Simulation summary

Calculations on tin disulfide (space group No. 33) with BLYP yield a volume of the conventional unit cell of 407.2 Å³ and a number of formula units Z of 4.
With N12, we obtain for Cu2HgSiSeTe3 (space group Cm) a cell volume (16 atoms) of 420.0 Å³.
With GGA-PBE, we obtain for theta-alumina a cell volume V of 192.8 Å³ and a number of atoms in the cell of 20.
With r2SCAN+rVV10, we obtain for PmAg3Te3 (space group No. 148) a conventional cell volume (hexagonal axes) of 1161 Å³ and a number of atoms in the cell of 42.
Calculations on Li3Pd4 (space group I4/mmm) with r2SCAN+rVV10 yield a cell volume of 181.2 Å³, a number of formula units Z of 2 and a volume per atom of 12.94 Å³.
With r2SCAN+U+rVV10, we obtain for Fe2VBr8 (space group No. 12) a volume of the unit cell of 647.2 Å³ and a number of atoms in the cell of 22.
With SevenNet-0 (machine-learned potential), we obtain for WCrCN (space group I-4m2) a unit cell volume of 157.2 Å³ and a number of formula units Z of 4.
With r2SCAN meta-GGA, we obtain for BeCN2 (space group No. 7) a unit cell volume of 114.9 Å³ and a number of atoms in the cell of 16.
Calculations on Ba6N2PSb (space group P4/mmm) with GGA-PBEsol yield a unit-cell volume of 318.4 Å³ and a number of atoms in the cell of 10.
With r2SCAN meta-GGA, we obtain for Ca7Bi3O2 (space group No. 139) a cell volume V of 604.5 Å³, a number of atoms in the cell of 24 and a volume per atom of 25.19 Å³.
With GGA-PBE, we obtain for Sr2TeCl2 (space group No. 72) a unit cell volume (Z = 4) of 813.6 Å³.
Calculations on Mg4Pt2In3 (space group C2/m) with r2SCAN meta-GGA yield a unit cell volume (18 atoms) of 360.7 Å³ and a volume per atom of 20.04 Å³.
Calculations on Fe3Pd (space group Fm-3m) with r2SCAN meta-GGA yield a volume of the conventional unit cell (Z = 4) of 206.1 Å³.
With optB88-vdW, we obtain for Y3Sc2GaN6 (space group No. 123) a unit-cell volume of 156.4 Å³ and a number of formula units Z of 1.
Calculations on InGa4P3Sb2 (space group R3m) with OFR2 yield a unit-cell volume (hexagonal axes) of 728.5 Å³, a number of atoms in the cell of 30 and a volume per atom of 24.28 Å³.
With r2SCAN meta-GGA, we obtain for MgY2Li (space group No. 99) a unit cell volume (4 atoms) of 109.1 Å³.
With PET-OMAD-S+D3(BJ) (machine-learned potential), we obtain for ordered W0.5Mo0.5S2 (space group No. 187) a cell volume V (6 atoms) of 98.42 Å³.
Calculations on ordered Sn0.5Ge0.3Si0.2 (space group No. 8) with DFT-LDA yield a conventional cell volume (20 atoms) of 532.2 Å³ and a volume per atom of 26.61 Å³.
With GGA-PBEsol, we obtain for ε-zirconium dihydride (space group No. 139) a unit cell volume (Z = 2) of 53.57 Å³ and a volume per atom of 8.928 Å³.
With r2SCAN+rVV10, we obtain for Cd2Al2S5 (space group No. 81) a unit-cell volume (Z = 2) of 415.4 Å³ and a volume per atom of 23.08 Å³.
Calculations on B1 indium nitride with r2SCAN meta-GGA yield a unit cell volume (8 atoms) of 101.0 Å³.
With r2SCAN meta-GGA, we obtain for Hf4BC2 (space group Cmcm) a unit-cell volume (Z = 4) of 399.6 Å³ and a volume per atom of 14.27 Å³.
Calculations on AgCu2Sn (space group No. 38) with GGA-PBEsol yield a cell volume V of 246.2 Å³, a number of formula units Z of 4 and a volume per atom of 15.38 Å³.
With MACE-MPA-0 (machine-learned potential), we obtain for BaRu2P2 (space group No. 69) a unit-cell volume of 406.7 Å³, a number of formula units Z of 4 and a volume per atom of 20.33 Å³.
With r2SCAN meta-GGA, we obtain for Nb7Pt (space group No. 139) a unit cell volume of 280.4 Å³, a number of formula units Z of 2 and a volume per atom of 17.52 Å³.
With r2SCAN+rVV10, we obtain for molybdenum tribromide (space group No. 189) a cell volume V of 229.4 Å³ and a number of atoms in the cell of 8.
Calculations on K3Mo6Te6F (space group No. 187) with r2SCAN+rVV10 yield a conventional cell volume of 473.4 Å³ and a number of atoms in the cell of 16.
With r2SCAN meta-GGA, we obtain for Zr2RhZn (space group No. 38) a unit-cell volume (8 atoms) of 148.0 Å³ and a volume per atom of 18.50 Å³.
Calculations on Ga6PAs2Sb3 (space group No. 6) with DFT-LDA yield a unit cell volume (Z = 1) of 293.2 Å³ and a volume per atom of 24.43 Å³.
With MACE-MPA-0 (machine-learned potential), we obtain for Mg2CdZnSe4 (space group No. 8) a cell volume (16 atoms) of 432.8 Å³.
Calculations on ZnIn2SnN4 (space group No. 31) with r2SCAN+rVV10 yield a unit cell volume (16 atoms) of 230.6 Å³.
Calculations on RbNaCd2Br6 (space group No. 146) with r2SCAN+rVV10 yield a cell volume V (hexagonal axes, 30 atoms) of 918.0 Å³ and a volume per atom of 30.60 Å³.